First-principles data

With LDA, we obtain for GaAlS$_3$ [Cmc2$_1$] a unit cell volume of 376.7 Å³ and a number of formula units Z of 4. With r²SCAN, we obtain for La$_5$Ni$_2$As [Cc] a unit cell volume (32 atoms) of 882.9 Å³ and a volume per atom of 27.59 Å³. With r²SCAN, we obtain for Ti$_4$Ni$_7$In$_4$ [P-43m] a unit cell volume of 219.9 Å³ and a number of atoms in the cell of 15. Calculations on rock-salt SrS [Fm-3m] with RPBE yield a unit cell volume of 231.0 Å³, a number of formula units Z of 4 and a volume per atom of 28.88 Å³. With r2SCAN+rVV10, we obtain for Rb$_2$SrNpS$_4$ [P2/m] a unit cell volume of 232.9 Å³ and a number of formula units Z of 1. With GGA-PBEsol, we obtain for Ag4CdHgSn2S4Se4 [P1] a unit cell volume of 407.7 Å³ and a number of atoms in the cell of 16. With r²SCAN, we obtain for Hf$_2$AuAg [Pmma] a unit cell volume (8 atoms) of 153.4 Å³ and a volume per atom of 19.17 Å³. With GGA-PBEsol, we obtain for CaSnSe$_2$ [C2/m] a unit cell volume (Z = 2) of 207.5 Å³ and a volume per atom of 25.94 Å³. Calculations on Cu$_3$InO$_6$ [C2/m] with r²SCAN yield a unit cell volume of 243.2 Å³ and a number of atoms in the cell of 20. With PET-MAD-S 1.6+D3(BJ) (machine-learned potential), we obtain for InB$_3$N$_4$ [Imm2] a unit cell volume of 185.8 Å³ and a number of formula units Z of 2. With r2SCAN+D3(BJ)-ATM, we obtain for Ba2NbSnO6 [Fm-3m] a unit cell volume of 593.0 Å³ and a number of atoms in the cell of 40. With GGA-PBE, we obtain for TaNbO5 [P2/m] a unit cell volume of 249.9 Å³ and a number of atoms in the cell of 14. With r²SCAN, we obtain for KCuSe [P6$_3$/mmc] a unit cell volume (Z = 2) of 144.5 Å³. With r2SCAN+SOC, we obtain for WRu3 [Pmm2] a unit cell volume (4 atoms) of 56.35 Å³. Calculations on V$_3$Cu [Cmmm] with MS-B86bl yield a unit cell volume of 102.9 Å³, a number of atoms in the cell of 8 and a volume per atom of 12.86 Å³. With HSE, we obtain for KScSe$_2$ [R-3m] a unit cell volume (hexagonal axes) of 313.9 Å³ and a number of formula units Z of 3. Calculations on hexagonal Pd$_2$Ge with r²SCAN yield a unit cell volume (9 atoms) of 135.5 Å³ and a volume per atom of 15.05 Å³. With r2SCAN+SOC, we obtain for Cs$_2$AcLaSe$_4$ [P2/m] a unit cell volume of 301.8 Å³ and a number of atoms in the cell of 8. With r²SCAN, we obtain for LuHfTaO6 [Pc] a unit cell volume of 210.6 Å³ and a number of atoms in the cell of 18. Calculations on orthorhombic PdSn with PET-OMat-S (machine-learned potential) yield a unit cell volume of 159.3 Å³ and a number of formula units Z of 4. With PET-OMat-S (machine-learned potential), we obtain for CoMn [Pm-3m] a unit cell volume of 23.16 Å³ and a number of formula units Z of 1. With r²SCAN, we obtain for Zr2Si2SeS [P4mm] a unit cell volume of 107.6 Å³ and a number of formula units Z of 1. With GGA-PBEsol, we obtain for WNiP [P-62m] a unit cell volume (9 atoms) of 108.5 Å³. Calculations on Hg$_2$Zn$_3$STe$_4$ [R3m] with r²SCAN yield a unit cell volume (hexagonal axes, 30 atoms) of 880.0 Å³ and a volume per atom of 29.33 Å³.